DFT results

| Compound | Space group | Functional | Result |
|---|---|---|---|
| zirconium orthosilicate | P4/mmm, tetragonal | rigid-ion Morse (force field) | volume of the unit cell 58.71 Å³; number of formula units Z 1 |
| TaNb2Ag6 | R-3m, rhombohedral | SOGGA | cell volume V (hexagonal axes, Z = 3) 443.9 Å³; volume per atom 16.44 Å³ |
| W2Ru5SnB2 | P4/mbm, tetragonal | DFT (PBE) | volume of the conventional unit cell (20 atoms) 265.0 Å³ |
| KBa4As3O | I4/mcm, tetragonal | r2SCAN+rVV10 | unit-cell volume (Z = 4) 1113 Å³; volume per atom 30.91 Å³ |
| MgAg5Sn | C2/c, monoclinic | r2SCAN meta-GGA | volume of the conventional unit cell (Z = 4) 525.8 Å³ |
| Tl2CdTiTe4 | I-42m, tetragonal | r2SCAN+rVV10 | unit-cell volume 511.7 Å³; number of formula units Z 2; volume per atom 31.98 Å³ |
| Cs2SnSb2 | Ibam, orthorhombic | r2SCAN meta-GGA | volume of the unit cell 962.2 Å³; number of atoms in the cell 20; volume per atom 48.11 Å³ |
| La2Pd3Si5 | Ibam | r2SCAN meta-GGA | unit-cell volume 724.0 Å³; number of atoms in the cell 40 |